{"formula": "Hg2CdO6Se", "sg": "P-1, no. 2", "xc": "r2SCAN+rVV10", "unit-cell volume [Å³]": 303.6, "number of atoms in the cell": 20}
{"formula": "Fe4Be3Si", "sg": "I4/mcm", "xc": "DFT (PBEsol)", "unit-cell volume (32 atoms) [Å³]": 301.4, "volume per atom [Å³]": 9.420}
{"formula": "SnAg2BeTe2S2", "sg": "C2, no. 5", "xc": "PET-OMat-S (machine-learned potential)", "unit-cell volume [Å³]": 416.3, "number of formula units Z": 2}
{"formula": "wadeite (ZrK2Si3O9)", "xc": "r2SCAN meta-GGA", "unit-cell volume (30 atoms) [Å³]": 425.7, "volume per atom [Å³]": 14.19}
{"formula": "InAl2YN4", "sg": "P2/m, no. 10", "xc": "DFT (PBEsol)", "unit-cell volume [Å³]": 86.60, "number of formula units Z": 1}
{"formula": "WTa5", "sg": "P-1, no. 2", "xc": "r2SCAN meta-GGA", "unit-cell volume (Z = 1) [Å³]": 105.9, "volume per atom [Å³]": 17.64}
{"formula": "copper monoxide (CuO)", "sg": "P42/mmc, no. 131", "xc": "revPBE", "unit-cell volume (4 atoms) [Å³]": 46.50}
{"formula": "ZrHf2C2N", "sg": "P2/m, no. 10", "xc": "PET-OMat-S (machine-learned potential)", "unit-cell volume [Å³]": 149.1, "number of atoms in the cell": 12}
{"formula": "CdPb3Te4", "sg": "Cmmm, no. 65", "xc": "GFN1-xTB (tight binding)", "unit-cell volume [Å³]": 476.6, "number of formula units Z": 2, "volume per atom [Å³]": 29.79}
{"formula": "quartz-type germanium(IV) oxide", "xc": "PBEsol+D3(BJ)", "unit-cell volume [Å³]": 118.6, "number of formula units Z": 3}
{"formula": "Nb11W", "sg": "Immm", "xc": "DFT (PBEsol)", "unit-cell volume [Å³]": 415.9, "number of formula units Z": 2}
{"formula": "GeSi2", "sg": "I-4m2, no. 119", "xc": "DFT (PBEsol)", "unit-cell volume [Å³]": 251.9, "number of atoms in the cell": 12, "volume per atom [Å³]": 20.99}
{"formula": "In2Cu2MgS5", "sg": "Cm, no. 8", "xc": "r2SCAN meta-GGA", "unit-cell volume (20 atoms) [Å³]": 430.5}
{"formula": "GeSiCSn", "sg": "R3m, no. 160", "xc": "DFT (PBE)", "unit-cell volume (hexagonal axes) [Å³]": 228.7, "number of formula units Z": 3}
{"formula": "ZnHgCd3STe4", "sg": "Cm, no. 8", "xc": "Stillinger-Weber (force field)", "unit-cell volume [Å³]": 614.3, "number of atoms in the cell": 20}
{"formula": "Al3ZnPd4", "sg": "R3, no. 146", "xc": "r2SCAN meta-GGA", "unit-cell volume (hexagonal axes, Z = 3) [Å³]": 345.4}
{"formula": "GaLa2P", "sg": "Cmcm, no. 63", "xc": "r2SCANh", "unit-cell volume [Å³]": 458.4, "number of formula units Z": 4}
{"formula": "In4HgSb4Te", "sg": "Cm, no. 8", "xc": "r2SCAN meta-GGA", "unit-cell volume [Å³]": 708.8, "number of formula units Z": 2, "volume per atom [Å³]": 35.44}
{"formula": "ZnSrSb", "sg": "P63/mmc, no. 194", "xc": "BEEF-vdW", "unit-cell volume (Z = 2) [Å³]": 174.7}
{"formula": "Ba5Sb2P2", "sg": "Cc, no. 9", "xc": "PET-OMAD-S (machine-learned potential)", "unit-cell volume [Å³]": 1277, "number of formula units Z": 4, "volume per atom [Å³]": 35.46}
{"formula": "Ti3NbC4", "sg": "Cmmm, no. 65", "xc": "HISS", "unit-cell volume (16 atoms) [Å³]": 162.5, "volume per atom [Å³]": 10.15}
{"formula": "CdNaSbS3", "sg": "C2/c, no. 15", "xc": "r2SCAN meta-GGA", "unit-cell volume [Å³]": 1132, "number of atoms in the cell": 48}
{"formula": "Sc2TeS2", "sg": "Immm", "xc": "r2SCAN+rVV10", "unit-cell volume (10 atoms) [Å³]": 248.2}
{"formula": "WPb2TeO8", "sg": "I-4, no. 82", "xc": "r2SCAN meta-GGA", "unit-cell volume (Z = 2) [Å³]": 363.9, "volume per atom [Å³]": 15.16}
{"formula": "TmCuW2O8", "sg": "P2/c", "xc": "HSE06 hybrid DFT", "unit-cell volume (24 atoms) [Å³]": 292.3}
{"formula": "Ta4Zr3Ba8O24", "sg": "Cmmm, no. 65", "xc": "r2SCAN meta-GGA", "unit-cell volume [Å³]": 1150, "number of formula units Z": 2}
{"formula": "CsHoSe2", "sg": "R-3m, no. 166", "xc": "r2SCAN meta-GGA", "unit-cell volume (hexagonal axes, Z = 3) [Å³]": 389.0, "volume per atom [Å³]": 32.41}
{"formula": "In5PdCe", "sg": "P4/mmm, no. 123", "xc": "r2SCAN meta-GGA", "unit-cell volume (Z = 1) [Å³]": 168.8}
{"formula": "A15 AuTi3", "xc": "DFT (PBEsol)", "unit-cell volume [Å³]": 128.1, "number of formula units Z": 2}
{"formula": "Mg5HgSTe2Se3", "sg": "Cm", "xc": "MACE-MPA-0 (machine-learned potential)", "unit-cell volume (Z = 2) [Å³]": 705.1}
{"formula": "AgScBaS2Se", "sg": "Cmcm, no. 63", "xc": "r2SCAN+rVV10", "unit-cell volume [Å³]": 566.0, "number of formula units Z": 4}
{"formula": "InCo4Sc5", "sg": "P4/mmm, no. 123", "xc": "SevenNet-l3i5 (machine-learned potential)", "unit-cell volume (Z = 1) [Å³]": 168.4}